Calculated properties

CrTiCl6 (R3) by r2SCAN+U => conventional cell volume (hexagonal axes, 24 atoms) 595.0 Å³
Nb3TaAs2Sb2 (Pmm2) by DFT-LDA => conventional cell volume (8 atoms) 150.4 Å³
AlB2-type Ni2Th by MACE-MPA-0 (machine-learned potential) => conventional cell volume (3 atoms) 54.98 Å³
Al3Ga2InP6 (Cm) by GFN1-xTB (tight binding) => conventional cell volume 538.1 Å³, number of atoms in the cell 24, volume per atom 22.42 Å³
In3N (P3m1) by r2SCAN meta-GGA => conventional cell volume 1690 Å³, number of formula units Z 20, volume per atom 21.12 Å³
FeMn2Cl6 (Pbcn) by r2SCAN+U+rVV10 => conventional cell volume 769.7 Å³, number of formula units Z 4
Ru4U2Y3 (C2/m) by r2SCAN meta-GGA => conventional cell volume 355.3 Å³, number of atoms in the cell 18
InSc2N3 (P21/m) by GGA-PBEsol => conventional cell volume 139.4 Å³, number of atoms in the cell 12, volume per atom 11.61 Å³
BaSrHfZrO6 (Pmmm) by r2SCAN meta-GGA => conventional cell volume 144.2 Å³, number of formula units Z 1
TiNiGa (P-62m) by r2SCAN+SOC => conventional cell volume 122.7 Å³, number of formula units Z 3, volume per atom 13.63 Å³
AlScYN3 (P3m1) by r2SCAN meta-GGA => conventional cell volume 68.39 Å³, number of formula units Z 1
Pb3C2Ge (Cm) by BEEF-vdW => conventional cell volume 289.4 Å³, number of formula units Z 2, volume per atom 24.11 Å³
WNbS3Se (P3m1) by PBE+D3(BJ) => conventional cell volume (Z = 1) 111.7 Å³
Cs2CdF4 (I4/mmm) by MACE-MPA-0 (machine-learned potential) => conventional cell volume (14 atoms) 313.1 Å³
Li4BaN2 (I41/amd) by PBEsol+D3 => conventional cell volume (Z = 4) 407.4 Å³
AcCa2LiSe4 (P2/m) by r2SCAN+rVV10 => conventional cell volume (Z = 1) 216.9 Å³